compound; space group; experimental value; functional; result
Ca4H3F5; P-43m; -; PBEsol; "mean high-frequency relative permittivity 2.774; coefficient of linear expansion at room temperature averaged over the three principal axes 17.27 ppm/°C; heat-capacity-weighted average of the mode Grüneisen parameters at room temperature 1.589; Cp at room temperature 224.2 J/(mol K); entropy at 298.15 K 228.4 J/(mol K); isotropically averaged refractive index n(λ → ∞) 1.665"
chromium(III) selenide (Cr2Se3); C2/m; "density = 5.84 g/cm³ (M (monoclinic, I2/m), X-ray density); Cr2Se3 (phase not stated): cohesive energy = 3.47 eV per atom (heats of formation)"; r2SCAN; "distance to the convex hull 54 meV per atom; E_coh 3.69 eV/atom; density of states at the Fermi energy 0.37 per eV per atom; Sommerfeld parameter γ from the bare DOS at EF 4.40 mJ/(mol K²); crystal density 5.66 g cm⁻³"
Ra4YMn3O12; R-3m; -; r2SCAN+U; "distance to the convex hull 5 meV per atom; density of states at the Fermi energy 0.60 per eV per atom; Sommerfeld parameter γ from the bare DOS at EF 28.2 mJ/(mol K²); crystal density 7.75 g cm⁻³; spin-orbit-corrected formation energy per atom -2.647 eV/atom"
PtAgZn6; P-6m2; -; r2SCAN; "distance to the convex hull 48 meV per atom; E_coh 2.38 eV/atom; density of states at the Fermi energy 0.27 per eV per atom; Sommerfeld parameter γ from the bare DOS at EF 5.12 mJ/(mol K²); crystal density 10.08 g cm⁻³; spin-orbit-corrected formation energy per atom -0.198 eV/atom"